Calculated properties

We ran rVV10 on ScPt2Ga4 (space group #166) and found that its near-Fermi-level density of states (DOS, window half-width ≈ 0.2 eV) is 0.278 states/eV per atom.

We ran r²SCAN on TiTaCo (space group Fmmm) (+4.5% biaxial strain in the (010) plane, other dimensions held) and found that its near-Fermi-level density of states (DOS, window half-width ≈ 0.2 eV) is 1.194 states/eV per atom, its strain energy is 72.10 meV per atom and its average in-plane stress (σxx + σyy)/2 (tensile > 0) is 15.68 GPa.

We ran HSEsol on In3AlN2As2 (space group #25) and found that its near-Fermi-level density of states (DOS, window half-width ≈ 0.2 eV) is 0.099 states/eV per atom.

We ran r²SCAN on A15 V3Pd and found that its near-Fermi-level density of states (DOS, window half-width ≈ 0.2 eV) is 1.502 states/eV per atom.

We ran r²SCAN on RhNiCu3Al5 (space group #99) (-1% biaxial strain in the (100) plane) and found that its near-Fermi-level density of states (DOS, window half-width ≈ 0.2 eV) is 0.285 states/eV per atom, its strain energy is 1.171 meV per atom and its average in-plane stress (σxx + σyy)/2 (tensile > 0) is -1.556 GPa.

When La3Cu2Sn4 (space group #12) (+2% biaxial strain in the (100) plane, other dimensions held) is calculated with GGA-PBEsol, the near-Fermi-level density of states (DOS, window half-width ≈ 0.2 eV) is 0.430 states/eV per atom, the strain energy is 11.80 meV per atom and the average in-plane stress (σxx + σyy)/2 (tensile > 0) is 3.495 GPa.

We ran vdW-DF3-opt1 on LaRh2Zn3 (space group #191) (-1% uniaxial strain along [1-100]) and found that its near-Fermi-level density of states (DOS, window half-width ≈ 0.2 eV) is 0.505 states/eV per atom.

When ScTe (space group #194) is calculated with HSE, the near-Fermi-level density of states (DOS, window half-width ≈ 0.2 eV) is 0.426 states/eV per atom.

We ran optB88-vdW on the (100) face of CaPdCd (space group #62) (10.8 Å film) and found that its near-Fermi-level density of states (DOS, window half-width ≈ 0.2 eV) is 0.476 states/eV per atom.

We ran AM05 on MgHf2Ir3 (space group #123) and found that its near-Fermi-level density of states (DOS, window half-width ≈ 0.2 eV) is 0.461 states/eV per atom.

When the (001) face of Hf2TiN2 (space group #12) (22.5 Å film) is calculated with r²SCAN, the near-Fermi-level density of states (DOS, window half-width ≈ 0.2 eV) is 0.460 states/eV per atom.

We ran HSE06+D3(BJ) on TaS2 (space group #166) (at 2 GPa) and found that its near-Fermi-level density of states (DOS, window half-width ≈ 0.2 eV) is 0.371 states/eV per atom and its average Fermi velocity is 6.918 10⁵ m/s.

We ran GGA-PBEsol on CaFe3O4 (space group #221) (spins parallel) and found that its near-Fermi-level density of states (DOS, window half-width ≈ 0.2 eV) is 0.693 states/eV per atom, its spin polarisation near the Fermi level is -99.64 % and its highest spin moment of any atom is 3.431 μ_B.

We ran HSE on β-Ti3Au and found that its near-Fermi-level density of states (DOS, window half-width ≈ 0.2 eV) is 0.510 states/eV per atom.

We ran r²SCAN on TaWMo2As4 (space group Amm2) and found that its near-Fermi-level density of states (DOS, window half-width ≈ 0.2 eV) is 0.377 states/eV per atom.

When Ti3SSe3Te2 (space group #156) is calculated with HSE06+D3(BJ), the near-Fermi-level density of states (DOS, window half-width ≈ 0.2 eV) is 0.202 states/eV per atom.

We ran LDA on TaSiGe (space group P3112) and found that its near-Fermi-level density of states (DOS, window half-width ≈ 0.2 eV) is 0.355 states/eV per atom.

When CaPdAuGa2 (space group #119) is calculated with r²SCAN, the near-Fermi-level density of states (DOS, window half-width ≈ 0.2 eV) is 0.410 states/eV per atom, the polarization-averaged intraband plasma energy is 5.914 eV, the in-plane Drude plasma frequency is 6.022 eV, the intraband plasma frequency ωp (E ∥ c) is 5.690 eV, the orientation-averaged ρλ product is 11.83 10⁻¹⁶ Ω m² and the ρ0λ within the basal plane is 11.01 10⁻¹⁶ Ω m².

We ran LDA+SOC on Ga (space group Cmcm) (at 9 GPa) and found that its near-Fermi-level density of states (DOS, window half-width ≈ 0.2 eV) is 0.326 states/eV per atom and its average Fermi velocity is 14.20 10⁵ m/s.

When BaY2Ag3 (space group #123) is calculated with mBEEF, the near-Fermi-level density of states (DOS, window half-width ≈ 0.2 eV) is 0.677 states/eV per atom.

We ran SG4 on Hf4NbGa3 (space group #139) and found that its near-Fermi-level density of states (DOS, window half-width ≈ 0.2 eV) is 0.340 states/eV per atom.

When Ru2PtAl3 (space group #123) (at 20 GPa) is calculated with r²SCAN, the near-Fermi-level density of states (DOS, window half-width ≈ 0.2 eV) is 0.390 states/eV per atom.

We ran r²SCAN on VRuIrPt (space group #47) and found that its near-Fermi-level density of states (DOS, window half-width ≈ 0.2 eV) is 0.493 states/eV per atom, its average Fermi velocity is 5.093 10⁵ m/s, its GH is 204.1 GPa, its aggregate Young's modulus Y (VRH) is 503.3 GPa, its polycrystalline Poisson's ratio ν (Hill average) is 0.233 and its isotropic aggregate VP is 6.029 km/s.

We ran BEEF-vdW on Ti3Zn (space group #139) and found that its near-Fermi-level density of states (DOS, window half-width ≈ 0.2 eV) is 1.028 states/eV per atom and its average Fermi velocity is 1.959 10⁵ m/s.